Computed values

| Compound | Space group | Method | Result |
|---|---|---|---|
| NaNbSeS | #186 | DFT-r2SCAN | heat capacity Cv at 50 K 16.8 J/(mol K); heat capacity Cv at 100 K 50.4 J/(mol K); heat capacity Cv at 200 K 81.2 J/(mol K); heat capacity Cv at 298 K 90.8 J/(mol K); heat capacity Cv at 600 K 97.2 J/(mol K); heat capacity Cv at 1000 K 98.8 J/(mol K) |
| Mg₃Pt₁₂Al | #123 | DFT-r2SCAN | energy above the convex hull 4 meV per atom; cohesive energy of the solid 5.45 eV per atom; D(EF) 0.82 per eV per atom; bare linear specific-heat coefficient γb 30.9 mJ/(mol K²); density 16.84 g/cm3; heat of formation with spin-orbit effects included -0.619 eV per atom |
| CuTi₂Sb₃ | #115 | PBEsol+DMFT | electronic specific heat coefficient 15.234 mJ/(mol K²) |
| Ag₂ZnSiS₄ | #1 | r2SCAN, harmonic | ratio of upper to lower edge energy of the lowest-energy phonon gap with the r2SCAN meta-GGA (taken as 1 if gapless) 1.11; zero-point vibrational energy (ZPVE) from the r2SCAN meta-GGA 40.1 meV per atom; harmonic vibrational entropy at 298 K from r2SCAN 264.0 J/(mol K) |